Computed values

| compound | space group | system | theory | remark | result |
|---|---|---|---|---|---|
| Cu<sub>2</sub>NaTeCl<sub>8</sub> | P-1, #2 | - | r2SCAN+rVV10 | - | formation energy from the elements -0.97 eV/atom |
| Au<sub>2</sub>K<sub>4</sub>SbAs | Amm2, #38 | - | r2SCAN+rVV10 | - | m<sub>e</sub>* 0.34 m_e |
| Zn3BeSe4 | I-42m | - | r2SCAN+rVV10 | - | bulk modulus B<sub>0</sub> 71 GPa |
| Sn<sub>5</sub>Ga<sub>19</sub>AuO<sub>40</sub> | Cm, #8 | - | r2SCANh | - | theoretical energy gap 2.25 eV |
| Yb<sub>2</sub>BaI<sub>6</sub> | P-31m, #162 | - | r2SCAN+rVV10 | - | formation energy from the elements -1.80 eV/atom |
| La<sub>2</sub>SrP | R-3m, #166 | - | r2SCAN+rVV10 | - | theoretical energy gap 0.00 eV |
| Ti3Co6NiPt2 | C2/m | - | MACE-MPA-0 (machine-learned potential) | - | formation energy from the elements -0.46 eV/atom |
| TiAl(110)/MgSb<sub>2</sub>O<sub>6</sub>(101) junction, fit 3 | - | - | r2SCAN+rVV10 | this method failed a lab check: work of separation | separation work 3.34 J/m2 |
| CdGaSbTe | R3m | - | r2SCAN | - | ρ 5.62 g cm⁻³; formation energy with respect to competing phases 43 meV/atom; energy of cohesion 2.53 eV/atom |
| cesium yttrium diphosphate(001) surface | P2<sub>1</sub>/c, #14 | terminated by O over O and Cs | r2SCAN | - | displacement of surface oxygen atoms away from the middle of the slab 0.01 Å |
| ZrAu6Al | C2/m | - | r2SCAN | - | bare Drude plasma energy 4.02 eV; minimum principal-axis bare plasma energy ħω_p,min 3.22 eV; energy of the lowest plasmon mode 11.48 eV; localised surface plasmon Q factor (−ε<sub>1</sub>/ε<sub>2</sub>) for 633 nm light 0.29; fraction of incident sunlight absorbed by an opaque specimen 38 %; luminous transmittance T<sub>lum</sub> for a 10 nm thin film 21 % |
| KF·2H2O | Pmc21 | (110) surface, ending in H over 2 O, from the bulk band edges | HSE06 | - | CBM depth below vacuum 0.33 eV |
| Ba3SiO | Imma | - | r2SCAN | - | bulk modulus B<sub>0</sub> 42 GPa |
| chalcopyrite BeSiAs<sub>2</sub> | I-42d, #122 | - | evGW0 from r2SCAN | - | evGW0 direct band gap 2.01 eV |
| ZnFe<sub>8</sub>Nb<sub>3</sub> | P3m1, #156 | - | r2SCAN | - | bulk resistivity times mean free path, ρ<sub>0λ</sub> 30.5 10⁻¹⁶ Ω m²; ρλ along the best axis 29.1 10⁻¹⁶ Ω m²; (ρλ)_max (worst axis) 33.8 10⁻¹⁶ Ω m²; degree of current spin polarization (negative when minority-spin dominated) 0.00 % |
| RhMgGd<sub>2</sub>O<sub>6</sub> | P2<sub>1</sub>/c, #14 | - | r2SCAN | - | density of states at the Fermi energy 0.12 per eV per atom |